Simulation summary

Crystal & Symmetry & Theory & Result \\
\hline
IrPtTaW & Pmm2, orthorhombic & MACE-MPA-0 (machine-learned potential) & volume of the conventional unit cell 62.76 Å³; number of formula units Z 1; volume per atom 15.69 Å³ \\
alpha-W & - & DFT (LDA) & volume of the unit cell (2 atoms) 30.71 Å³ \\
C6H5N3 & P21/m & DFT-r2SCAN & unit cell volume (Z = 2) 306.6 Å³ \\
Al$_{2}$CePt & Cmcm, orthorhombic & DFT-r2SCAN & volume of the conventional unit cell (16 atoms) 332.0 Å³ \\